r²SCAN predicts that PdRh8Y3 (space group R3m) has a DOS at E_F of 0.89 per eV per atom.
r²SCAN predicts that C3Mn2Ti2 (space group C2/m) has a DOS at E_F of 0.075 per eV per atom.
r²SCAN gives CrS8Ta4 (space group P6_3/mmc) a DOS at E_F of 0.22 per eV per atom.
r2SCAN+rVV10 gives SrLa2InO (space group P4/mmm) a DOS at E_F of 0.42 per eV per atom.
r²SCAN predicts that Au17Sr2 (space group R-3m) has a DOS at E_F of 0.21 per eV per atom.
r²SCAN predicts that Al2HfPd (space group Cmcm) has a DOS at E_F of 0.32 per eV per atom.
r²SCAN gives Au2PbSr2 (space group Cmmm) a DOS at E_F of 0.48 per eV per atom.
r2SCAN+rVV10 predicts that TlCoPaSe3 (space group Cmcm) has a DOS at E_F of 0.20 per eV per atom.